First-principles data

ZnHf2N (11-20) surface (space group No. 166), t_film = 9.6 Å / DFT (PBEsol) / calculated band gap: 0.0 eV
SnScAgTe3 (space group No. 63) / HSE06 hybrid DFT / calculated band gap: 0.5 eV
HgSrF4 (space group No. 123), cell parameters taken from CaHgF4 / HSE06 hybrid DFT / calculated band gap: 4.5 eV
PbAuLiTe2 (space group No. 13) / N12 / calculated band gap: 0.8 eV
InB7P6As2 (space group No. 156) / HSE06+D3(BJ) / calculated band gap: 0.0 eV
Cs2HF (space group No. 166) / HSE06 hybrid DFT / calculated band gap: 4.4 eV
NpFeRb2O6 (space group No. 225) / HSE06 hybrid DFT / calculated band gap: 2.4 eV
Ti5Se4 (001) surface (space group No. 87), t_film = 3.4 Å / HSE06 hybrid DFT (remark: doubtful: the gap is so narrow that the bands may be crossed or inverted) / calculated band gap: 0.1 eV
YSeO4F (space group No. 12) / HSE06 hybrid DFT / calculated band gap: 6.4 eV
Ti3B4 (space group No. 71) / r2SCAN meta-GGA / calculated band gap: 0.0 eV
ScAsO3 (space group No. 160), cell parameters taken from YAsO3 / HSE06 hybrid DFT / calculated band gap: 5.1 eV
CeS3 (space group No. 63) / r²SCAN+rVV10 / calculated band gap: 0.6 eV